Computed values

We ran HSE06 on O₁₂Sc₆W [R-3] and found that its unit cell volume (hexagonal axes) is 648.3 Å³ and its number of atoms in the cell is 57.
When N₃OTaY₂ [Immm] is calculated with r2SCAN+D3(BJ), the unit cell volume is 188.2 Å³ and the number of atoms in the cell is 14.
We ran r2SCAN on Hf₅In₆Zr [Cmmm] and found that its unit cell volume (24 atoms) is 514.6 Å³ and its volume per atom is 21.44 Å³.
When Ge₂Ni₃PtSi₂ [Pm] is calculated with MACE-MPA-0 (machine-learned potential), the unit cell volume is 109.7 Å³ and the number of atoms in the cell is 8.
We ran r2SCAN on Ag₂O₆PV [C2/m] and found that its unit-cell volume (Z = 4) is 488.0 Å³.
When Hg₄Mg₂Se₃Te₃ [P1] is calculated with PBEsol, the unit cell volume (12 atoms) is 371.2 Å³ and the volume per atom is 30.94 Å³.
When Pr [P63/mmc] is calculated with r2SCAN+rVV10 (remark: doubtful), the unit cell volume is 73.70 Å³ and the number of atoms in the cell is 2.
When AlCr₃Mg₂S₈ [R-3m] is calculated with r2SCAN, the cell volume (hexagonal axes, 42 atoms) is 790.9 Å³ and the volume per atom is 18.83 Å³.
We ran PET-OMat-S (machine-learned potential) on PdSi [P2₁3] and found that its cell volume (8 atoms) is 116.1 Å³.
We ran r2SCAN on BeO₄PbSi [Cc] and found that its volume of the unit cell (Z = 4) is 344.1 Å³.
When MoS₄W [P-6m2] is calculated with rev-vdW-DF2, the volume of the conventional unit cell (6 atoms) is 108.6 Å³.
When HfN₃NbV [Cm] is calculated with PET-OMAD-S (machine-learned potential), the unit cell volume is 123.5 Å³ and the number of atoms in the cell is 12.
When CTaV₂ [P4/nmm] is calculated with PBEsol, the volume of the conventional unit cell (Z = 2) is 98.16 Å³.
When As₂In₃P [C222₁] is calculated with MACE-MPA-0 (machine-learned potential), the unit-cell volume (Z = 4) is 685.2 Å³ and the volume per atom is 28.55 Å³.
When BaSrZr2O6 [P4/mmm] is calculated with SevenNet-0 (machine-learned potential), the volume of the conventional unit cell is 150.9 Å³, the number of formula units Z is 1 and the volume per atom is 15.09 Å³.
We ran PBE on Ta2CSi [R-3m] and found that its unit cell volume (hexagonal axes) is 170.0 Å³, its number of atoms in the cell is 12 and its volume per atom is 14.17 Å³.
When O₆Sn₂TiZr [P4/mmm] is calculated with PBEsol, the volume of the unit cell is 129.9 Å³ and the number of formula units Z is 1.
We ran r2SCAN+D4 on C₄H₂ON₃ClF₆ [P-1] and found that its unit cell volume (Z = 2) is 415.5 Å³ and its volume per atom is 12.22 Å³.
We ran HSE06 on BeZn3Se3Te [Pmm2] and found that its conventional cell volume (8 atoms) is 183.2 Å³.
When spinel MgO₄Rh₂ [Fd-3m] is calculated with PBE, the cell volume V (Z = 8) is 641.0 Å³ and the volume per atom is 11.45 Å³.
When HgPb₂SnTe₄ [P2/m] is calculated with N12, the volume of the unit cell (8 atoms) is 254.9 Å³ and the volume per atom is 31.86 Å³.
We ran PBEsol on Bi₂In₃O₁₄Y₃ [C2] and found that its conventional cell volume is 586.3 Å³ and its number of formula units Z is 2.
We ran r2SCAN+rVV10 on MgNb₂O₉Sr₃ [P-3m1] and found that its conventional cell volume is 191.0 Å³ and its number of atoms in the cell is 15.
We ran r2SCAN on Al₁₃O₂₁Ti₃ [P-3] and found that its volume of the unit cell is 662.3 Å³ and its number of formula units Z is 2.
When Mg2Au5P2 [P4/mmm] is calculated with MS-B86bl, the cell volume V is 158.2 Å³, the number of atoms in the cell is 9 and the volume per atom is 17.58 Å³.
When InN₃ScY [Imm2] is calculated with PET-MAD-S 1.6 (machine-learned potential), the cell volume is 154.7 Å³ and the number of formula units Z is 2.
We ran r2SCAN on Ba₂MgZn [Imm2] and found that its volume of the unit cell (8 atoms) is 290.6 Å³.
When TiVSi4 [Amm2] is calculated with MACE-MPA-0 (machine-learned potential), the volume of the conventional unit cell is 161.8 Å³, the number of formula units Z is 2 and the volume per atom is 13.49 Å³.
We ran r2SCAN on PdPt3Pb4 [P21/m] and found that its unit cell volume (16 atoms) is 342.7 Å³.
When zinc blende GeSi is calculated with PET-OMat-S (machine-learned potential), the cell volume V is 175.6 Å³ and the number of formula units Z is 4.
We ran PBEsol on Li₃MgPd₄Zn₄ [Cm] and found that its unit-cell volume (24 atoms) is 331.4 Å³.
We ran r2SCAN+rVV10 on CsKSe [Pnma] and found that its unit cell volume (Z = 4) is 450.6 Å³.